With vdW-DF-cx, we obtain for Ag2GeTe4Tl2 (Fmm2, #42) a cell volume of 1034 Å³ and a number of atoms in the cell of 36.
Calculations on Cr2HgS4 (Fd-3m, #227) with BLYP yield a conventional cell volume of 1172 Å³, a number of formula units Z of 8 and a volume per atom of 20.93 Å³.
With PBE+D3(BJ), we obtain for GaInS2 (P-6m2, #187) a unit cell volume (8 atoms) of 190.0 Å³ and a volume per atom of 23.75 Å³.
With DFT-r2SCAN, we obtain for C2GaTi4 (Pmma, #51) a unit cell volume (14 atoms) of 208.6 Å³ and a volume per atom of 14.90 Å³.
With PET-MAD-S 1.6 (machine-learned potential), we obtain for Al3GaP4 (P-43m, #215) a cell volume of 163.6 Å³ and a number of formula units Z of 1.
With r2SCAN+rVV10, we obtain for C3F2K2O9Pb3 (P6_3/mmc, #194) a unit cell volume of 553.7 Å³ and a number of formula units Z of 2.
With MACE-MPA-0+D3(BJ) (machine-learned potential), we obtain for Sc2Se2Te (Immm, #71) a unit cell volume of 254.2 Å³ and a number of formula units Z of 2.
Calculations on Cd2Hg6SSeTe6 (R3m, #160) with Stillinger-Weber (force field) yield a cell volume V (hexagonal axes) of 1527 Å³ and a number of formula units Z of 3.
With DFT-r2SCAN, we obtain for Ag2AlAu8 (C2/m, #12) a unit-cell volume of 378.6 Å³, a number of atoms in the cell of 22 and a volume per atom of 17.21 Å³.
With DFT-PBE, we obtain for B2 HgMn a cell volume of 36.02 Å³ and a number of formula units Z of 1.
Calculations on simple cubic Sb with revPBE yield a conventional cell volume of 30.65 Å³, a number of atoms in the cell of 1 and a volume per atom of 30.65 Å³.
Calculations on hcp Co with EAM (force field) yield a unit cell volume of 22.27 Å³ and a number of atoms in the cell of 2.